palladosilicide (Pd2Si) was studied in r²SCAN, where its second-order elastic constant C11 equals 253 GPa, its second-order elastic constant C12 equals 182 GPa, its second-order elastic constant C13 equals 169 GPa, its second-order elastic constant C33 equals 206 GPa and its second-order elastic constant C44 equals 103 GPa. CuTiTe2 in P2_1/m was studied in r²SCAN, where its second-order elastic constant C11 equals 90.3 GPa, its second-order elastic constant C12 equals 29.2 GPa, its second-order elastic constant C13 equals 28.8 GPa, its second-order elastic constant C22 equals 98.5 GPa, its second-order elastic constant C23 equals 39.7 GPa and its second-order elastic constant C33 equals 117 GPa. RbMgAuSe2 in Cmme was studied in r2SCAN+rVV10, where its second-order elastic constant C44 equals 13.7 GPa, its second-order elastic constant C55 equals 11.0 GPa and its second-order elastic constant C66 equals 3.5 GPa. Within r2SCAN+U, SrCo2(PO4)2 in P-1 is found to have a second-order elastic constant C24 of 4.1 GPa, a second-order elastic constant C25 of -3.1 GPa, a second-order elastic constant C26 of -8.9 GPa, a second-order elastic constant C34 of -5.6 GPa, a second-order elastic constant C35 of 3.6 GPa and a second-order elastic constant C36 of -4.6 GPa. Within r²SCAN, V2Mo in C2/m is found to have a second-order elastic constant C46 of 1.4 GPa. Ir2ZnGa in P4/mmm was studied in r²SCAN, where its second-order elastic constant C11 equals 370 GPa, its second-order elastic constant C12 equals 182 GPa, its second-order elastic constant C13 equals 180 GPa, its second-order elastic constant C33 equals 358 GPa, its second-order elastic constant C44 equals 118 GPa and its second-order elastic constant C66 equals 119 GPa. NiV9O15 in P-1 was studied in r2SCAN+U, where its second-order elastic constant C11 equals 344 GPa, its second-order elastic constant C12 equals 167 GPa, its second-order elastic constant C13 equals 160 GPa, its second-order elastic constant C22 equals 348 GPa, its second-order elastic constant C23 equals 163 GPa and its second-order elastic constant C33 equals 350 GPa. fergusonite YNbO4 in C2/c was studied in r²SCAN, where its second-order elastic constant C11 equals 234 GPa, its second-order elastic constant C12 equals 75.6 GPa, its second-order elastic constant C13 equals 153 GPa, its second-order elastic constant C22 equals 232 GPa, its second-order elastic constant C23 equals 89.2 GPa and its second-order elastic constant C33 equals 278 GPa. Within r²SCAN, NiCu2Al6 in Immm is found to have a second-order elastic constant C11 of 195 GPa, a second-order elastic constant C12 of 73.9 GPa, a second-order elastic constant C13 of 64.8 GPa, a second-order elastic constant C22 of 181 GPa, a second-order elastic constant C23 of 76.4 GPa and a second-order elastic constant C33 of 193 GPa. Mn3Cr3V2O16 in P1 was studied in r2SCAN+U, where its second-order elastic constant C45 equals 0.0 GPa, its second-order elastic constant C46 equals 1.7 GPa and its second-order elastic constant C56 equals 1.0 GPa. Within r2SCAN+U+rVV10, MoF5 in Pbcm is found to have a second-order elastic constant C44 of 12.6 GPa, a second-order elastic constant C55 of 12.4 GPa and a second-order elastic constant C66 of 10.7 GPa. TlNbOBr4 in C2 was studied in r2SCAN+rVV10, where its second-order elastic constant C46 equals -2.0 GPa. BaAu2Bi2 in P2_1/m was studied in r2SCAN+rVV10, where its second-order elastic constant C44 equals 25.3 GPa, its second-order elastic constant C55 equals 22.2 GPa, its second-order elastic constant C66 equals 24.7 GPa, its second-order elastic constant C15 equals 2.8 GPa, its second-order elastic constant C25 equals -3.1 GPa and its second-order elastic constant C35 equals 4.3 GPa. Within r²SCAN, CdGa4As4S in R3m is found to have a second-order elastic constant C11 of 130 GPa, a second-order elastic constant C12 of 41.0 GPa, a second-order elastic constant C13 of 34.8 GPa, a second-order elastic constant C33 of 145 GPa, a second-order elastic constant C44 of 33.2 GPa and a second-order elastic constant C14 of -10.9 GPa. Y4PSe2 in R-3m was studied in r2SCAN+rVV10, where its second-order elastic constant C11 equals 136 GPa, its second-order elastic constant C12 equals 32.6 GPa, its second-order elastic constant C13 equals 50.6 GPa, its second-order elastic constant C33 equals 131 GPa, its second-order elastic constant C44 equals 53.0 GPa and its second-order elastic constant C14 equals 19.8 GPa. Within r2SCAN+U, BaLaNiNbO6 in P1 is found to have a second-order elastic constant C45 of -0.3 GPa, a second-order elastic constant C46 of -1.8 GPa and a second-order elastic constant C56 of 1.2 GPa. YMgAu2Ga2 in P-3m1 was studied in r²SCAN, where its second-order elastic constant C11 equals 185 GPa, its second-order elastic constant C12 equals 92.2 GPa, its second-order elastic constant C13 equals 61.2 GPa, its second-order elastic constant C33 equals 101 GPa, its second-order elastic constant C44 equals 31.6 GPa and its second-order elastic constant C14 equals 1.0 GPa. CaP2N4 in Cc was studied in r²SCAN, where its second-order elastic constant C11 equals 160 GPa, its second-order elastic constant C12 equals 65.2 GPa, its second-order elastic constant C13 equals 127 GPa, its second-order elastic constant C22 equals 170 GPa, its second-order elastic constant C23 equals 93.1 GPa and its second-order elastic constant C33 equals 266 GPa. Within r²SCAN, Y2ZnO4 in C2/m is found to have a second-order elastic constant C46 of -13.0 GPa. Hf2ZrPd4Sb4 in I-42m was studied in r²SCAN, where its second-order elastic constant C11 equals 162 GPa, its second-order elastic constant C12 equals 91.4 GPa, its second-order elastic constant C13 equals 88.9 GPa, its second-order elastic constant C33 equals 162 GPa, its second-order elastic constant C44 equals 53.1 GPa and its second-order elastic constant C66 equals 58.5 GPa. Within r2SCAN+U, FePO4·2H2O in P2_1/c is found to have a second-order elastic constant C46 of 0.6 GPa. CaSb2F8 in C2/m was studied in r2SCAN+rVV10, where its second-order elastic constant C11 equals 50.4 GPa, its second-order elastic constant C12 equals 13.0 GPa, its second-order elastic constant C13 equals 28.8 GPa, its second-order elastic constant C22 equals 95.0 GPa, its second-order elastic constant C23 equals 18.6 GPa and its second-order elastic constant C33 equals 43.7 GPa. Within r²SCAN, Sc4ZrAl5 in P4/mmm is found to have a second-order elastic constant C11 of 101 GPa, a second-order elastic constant C12 of 77.0 GPa, a second-order elastic constant C13 of 83.7 GPa, a second-order elastic constant C33 of 89.4 GPa, a second-order elastic constant C44 of 91.0 GPa and a second-order elastic constant C66 of 86.3 GPa. Within r²SCAN, Mg4Cu3 in I4/mmm is found to have a second-order elastic constant C11 of 102 GPa, a second-order elastic constant C12 of 46.6 GPa, a second-order elastic constant C13 of 49.3 GPa, a second-order elastic constant C33 of 71.4 GPa, a second-order elastic constant C44 of 60.6 GPa and a second-order elastic constant C66 of 56.1 GPa. LaP2 in P2_1/c was studied in r²SCAN, where its second-order elastic constant C11 equals 125 GPa, its second-order elastic constant C12 equals 44.8 GPa, its second-order elastic constant C13 equals 50.7 GPa, its second-order elastic constant C22 equals 118 GPa, its second-order elastic constant C23 equals 45.8 GPa and its second-order elastic constant C33 equals 142 GPa. Ni2AsTe in P-6m2 was studied in r²SCAN, where its second-order elastic constant C11 equals 195 GPa, its second-order elastic constant C12 equals 105 GPa, its second-order elastic constant C13 equals 86.0 GPa, its second-order elastic constant C33 equals 173 GPa and its second-order elastic constant C44 equals 30.8 GPa. Ba4RuCuZn2 in P-6m2 was studied in r2SCAN+rVV10, where its second-order elastic constant C11 equals 43.6 GPa, its second-order elastic constant C12 equals 26.4 GPa, its second-order elastic constant C13 equals 7.9 GPa, its second-order elastic constant C33 equals 23.0 GPa and its second-order elastic constant C44 equals 2.3 GPa. Sc4CuAg2Al in R-3m was studied in r²SCAN, where its second-order elastic constant C11 equals 147 GPa, its second-order elastic constant C12 equals 70.5 GPa, its second-order elastic constant C13 equals 49.4 GPa, its second-order elastic constant C33 equals 166 GPa, its second-order elastic constant C44 equals 33.8 GPa and its second-order elastic constant C14 equals -15.8 GPa. Within r²SCAN, Nb2Rh4Zn3 in C2/m is found to have a second-order elastic constant C46 of 9.4 GPa. Within r2SCAN+U, Rb2Co(H2P2O7)2·2H2O in P-1 is found to have a second-order elastic constant C11 of 68.9 GPa, a second-order elastic constant C12 of 7.9 GPa, a second-order elastic constant C13 of 7.3 GPa, a second-order elastic constant C22 of 48.1 GPa, a second-order elastic constant C23 of 13.2 GPa and a second-order elastic constant C33 of 53.6 GPa. YCo2CP in Cmcm was studied in r²SCAN, where its second-order elastic constant C11 equals 299 GPa, its second-order elastic constant C12 equals 106 GPa, its second-order elastic constant C13 equals 112 GPa, its second-order elastic constant C22 equals 338 GPa, its second-order elastic constant C23 equals 74.3 GPa and its second-order elastic constant C33 equals 335 GPa. Within r2SCAN+U, BaLa2Mn2O7 in I4/mmm is found to have a second-order elastic constant C11 of 244 GPa, a second-order elastic constant C12 of 95.8 GPa, a second-order elastic constant C13 of 119 GPa, a second-order elastic constant C33 of 229 GPa, a second-order elastic constant C44 of 86.8 GPa and a second-order elastic constant C66 of 83.8 GPa.